Simulation summary

According to r2SCAN+rVV10, SnTeSe in C2/m has a calculated band gap of 0.1 eV.
According to HSE06 hybrid DFT, Pd$_6$TaSb in P4/mmm has a calculated band gap of 0.0 eV.
According to HSE06 hybrid DFT, Al$_2$MnI$_8$ in C2/m has a calculated band gap of 3.6 eV.
According to r2SCAN meta-GGA, Au$_3$Ge$_2$ in P$\bar{1}$ has a calculated band gap of 0.0 eV.
According to HSE06 hybrid DFT, FrRbAt2 in R-3m has a calculated band gap of 3.8 eV.
At the N12-SX level, Al$_2$Ga$_4$As$_3$Sb$_3$ in P3m1 shows a calculated band gap of 0.4 eV.
At the HSE06 hybrid DFT level, strontium hexafluorogermanate in Fm$\bar{3}$m (ε$_{biax}$ = +2.4% in the (111) plane, all other strains zero) shows a calculated band gap of 8.4 eV.
Measurements on unstrained Ti2InN (Cr2AlC type, P63/mmc) find a band gap of 0 eV (a metal, no gap). According to DFT (PBEsol), Ti2InN in P63/mmc (-2.4% uniaxial strain along [1-100], other dimensions held) has a calculated band gap of 0.0 eV.
According to HSE06 hybrid DFT, MnSbO$_2$I in P2$_1$/m (with the lattice vectors of CdSbO$_2$I) has a calculated band gap of 2.9 eV.
At the r2SCAN meta-GGA level, ZnCe$_2$BaN$_4$ in Cmcm shows a calculated band gap of 1.4 eV.
At the r2SCAN+U level, perovskite VCdO$_3$ shows a calculated band gap of 0.5 eV.
Experimentally, CrOCl (Pmmn) has a band gap of 2.8 eV (bulk). At the r2SCANh level, chromium(III) oxide chloride in Pmmn shows a calculated band gap of 2.9 eV.
At the HSE06+D3(BJ) level, Zr$_3$Se$_2$Te$_4$ in P$\bar{3}$m1 (ε$_{biax}$ = -2.25% in the (0001) plane, all other strains zero) shows a calculated band gap of 0.0 eV.
At the HSE06 hybrid DFT level, UHO in F$\bar{4}$3m shows a calculated band gap of 0.0 eV.
According to HSE06 hybrid DFT, BaCsSb in P6$_3$/mmc has a calculated band gap of 1.0 eV.
According to HSE06 hybrid DFT, CuFe2Rh3S8 in R3m has a calculated band gap of 0.7 eV.
At the HSE06 hybrid DFT level, Ni2ZrTiO6 in R3 shows a calculated band gap of 4.3 eV.
At the HISS level, SbAsO$_4$ in I4$_1$md (with the lattice vectors of RuAsO$_4$) shows a calculated band gap of 2.7 eV.
At the HSE06 hybrid DFT level, Ba2BiSbO6 in C2/m (+3% uniaxial strain along [100], other dimensions held) shows a calculated band gap of 2.6 eV.
According to GW (G0W0@r2SCAN), BiFeO3 in R3m has a calculated band gap of 2.8 eV.
At the evGW0@r2SCAN level, HfK$_2$Cl$_4$Br$_2$ in I4/m shows a calculated band gap of 7.0 eV.
At the HSE06 hybrid DFT level, AuAt in C2/m shows a calculated band gap of 1.1 eV.
According to HSE06 hybrid DFT, InTl$_2$RbBr$_4$ in P2/m has a calculated band gap of 2.7 eV.
According to optB86b-vdW, SbN$_9$ in R$\bar{3}$ (8 GPa) has a calculated band gap of 2.1 eV.